{"formula": "full-Heusler Co2HfSn", "xc": "r2SCAN meta-GGA", "density [g/cm³]": 11.48, "energy above competing phases [meV/atom]": -62, "cohesive energy [eV/atom]": 5.16, "states at Fermi level [per eV per atom]": 0.18, "experimental value": "density = 11.56 g/cm³ (AlCu2Mn type, X-ray density)"}
{"formula": "KRhCd3", "sg": "Imma, no. 74", "xc": "r²SCAN+rVV10", "density [g/cm³]": 5.87, "energy above competing phases [meV/atom]": 73, "cohesive energy [eV/atom]": 2.23, "states at Fermi level [per eV per atom]": 0.30}
{"formula": "Hf9W4Se", "sg": "P63/mmc, no. 194", "xc": "r2SCAN meta-GGA", "density [g/cm³]": 14.13, "energy above competing phases [meV/atom]": 6, "cohesive energy [eV/atom]": 6.81, "states at Fermi level [per eV per atom]": 0.73}
{"formula": "La3NiRu", "sg": "Pmmn, no. 59", "xc": "r2SCAN meta-GGA", "density [g/cm³]": 7.34}
{"formula": "CuTaF6", "sg": "C2/m, no. 12", "xc": "r²SCAN+rVV10", "density [g/cm³]": 5.317, "mean distance to the nearest neighbour [Å]": 1.943, "lattice constant a [Å]": 8.704, "lattice constant b [Å]": 5.826, "lattice constant c [Å]": 5.116, "β of the conventional cell [°]": 120.3}
{"formula": "Pb3HgTe4", "sg": "C2/c", "case": "P1 order with 42% unlike pairs", "xc": "DFT (PBEsol)", "density [g/cm³]": 8.560, "mean distance to the nearest neighbour [Å]": 3.010, "lattice constant a [Å]": 15.24, "lattice constant b [Å]": 9.188, "lattice constant c [Å]": 7.732, "β of the conventional cell [°]": 107.3}
{"formula": "MnNi4Al2Si", "sg": "R-3m, no. 166", "xc": "r2SCAN meta-GGA", "density [g/cm³]": 6.66, "energy above competing phases [meV/atom]": 65, "cohesive energy [eV/atom]": 4.74, "states at Fermi level [per eV per atom]": 0.42}
{"formula": "Cu5TeS4", "sg": "P-3m1, no. 164", "xc": "HSE06+D3", "density [g/cm³]": 5.39}
{"formula": "GeV2S7", "sg": "P1", "xc": "r²SCAN+rVV10", "density [g/cm³]": 3.23, "energy above competing phases [meV/atom]": 27, "cohesive energy [eV/atom]": 4.28}
{"formula": "ScNbB4", "sg": "P6/mmm, no. 191", "xc": "r2SCAN meta-GGA", "density [g/cm³]": 5.26, "energy above competing phases [meV/atom]": 28, "cohesive energy [eV/atom]": 6.79, "states at Fermi level [per eV per atom]": 0.15}
{"formula": "dibarium nitride", "sg": "Fd-3m, no. 227", "xc": "r²SCAN+rVV10", "density [g/cm³]": 4.80, "cohesive energy [eV/atom]": 3.67, "states at Fermi level [per eV per atom]": 0.082}
{"formula": "Th5PSe4", "sg": "I4/mmm, no. 139", "xc": "r2SCAN meta-GGA", "density [g/cm³]": 9.61, "energy above competing phases [meV/atom]": 19, "cohesive energy [eV/atom]": 6.06, "states at Fermi level [per eV per atom]": 0.65}
{"formula": "Ta16SnC8As7", "sg": "P-6m2", "xc": "r2SCAN meta-GGA", "density [g/cm³]": 13.11, "energy above competing phases [meV/atom]": 48, "cohesive energy [eV/atom]": 7.22, "states at Fermi level [per eV per atom]": 0.31}
{"formula": "NH4Be2(BO3)F2", "sg": "R3", "xc": "r²SCAN+rVV10", "density [g/cm³]": 2.06, "energy above competing phases [meV/atom]": -14, "cohesive energy [eV/atom]": 5.03}
{"formula": "GaGe5", "sg": "P-6m2, no. 187", "xc": "r2SCAN meta-GGA", "density [g/cm³]": 6.446, "mean distance to the nearest neighbour [Å]": 2.951, "lattice constant a [Å]": 2.951, "lattice constant c [Å]": 14.79, "mean distance from the Ge site to its 12 nearest neighbours [Å]": 2.975}
{"formula": "ScW", "sg": "Cmmm, no. 65", "xc": "r2SCAN meta-GGA", "density [g/cm³]": 10.45, "energy above competing phases [meV/atom]": 349, "cohesive energy [eV/atom]": 5.65, "states at Fermi level [per eV per atom]": 1.18}
{"formula": "LaCrO4F", "sg": "C2/m, no. 12", "xc": "r2SCAN meta-GGA", "density [g/cm³]": 3.78}
{"formula": "LiCaNi2Ge2", "sg": "Pmn21", "xc": "r2SCAN meta-GGA", "density [g/cm³]": 5.36, "energy above competing phases [meV/atom]": 56, "cohesive energy [eV/atom]": 3.93, "states at Fermi level [per eV per atom]": 0.33}
{"formula": "VSi4C5", "sg": "R3m, no. 160", "xc": "r2SCAN meta-GGA", "density [g/cm³]": 3.489, "mean distance to the nearest neighbour [Å]": 1.890, "lattice constant a [Å]": 3.094, "lattice constant c [Å]": 38.47, "mean distance from the V site to its 4 nearest neighbours [Å]": 1.964}
{"formula": "Cs2Rb2Br3I", "sg": "Cmmm, no. 65", "xc": "r2SCAN meta-GGA", "density [g/cm³]": 3.487, "mean distance to the nearest neighbour [Å]": 3.586, "lattice constant a [Å]": 10.24, "lattice constant b [Å]": 14.62, "lattice constant c [Å]": 5.112, "mean distance from Rb to its 6 nearest neighbours [Å]": 3.631}
{"formula": "MnRu2Al3", "sg": "P-3m1, no. 164", "xc": "r2SCAN meta-GGA", "density [g/cm³]": 6.98, "energy above competing phases [meV/atom]": -24, "cohesive energy [eV/atom]": 5.11, "states at Fermi level [per eV per atom]": 0.18}
{"formula": "amorphous La57Y43 oxynitride with 30% N", "xc": "r²SCAN+rVV10", "remark": "a learned potential made the glass", "density [g/cm³]": 5.698, "Young's modulus [GPa]": 72.567, "mean coordination of the cations": 5.563, "mean bond length [Å]": 2.398, "formation energy [eV/atom]": -2.951}
{"formula": "Hf3TiGa4Sb4", "sg": "I4mm, no. 107", "xc": "r2SCAN meta-GGA", "density [g/cm³]": 8.999, "mean distance to the nearest neighbour [Å]": 2.805, "lattice constant a [Å]": 5.414, "lattice constant c [Å]": 16.99, "mean distance from Ti to its 9 nearest neighbours [Å]": 2.888, "mean distance from Hf to its 9 nearest neighbours [Å]": 2.934}
{"formula": "HgCdS2", "sg": "P-4m2, no. 115", "xc": "r²SCAN+rVV10", "density [g/cm³]": 6.19, "energy above competing phases [meV/atom]": 26, "cohesive energy [eV/atom]": 2.54}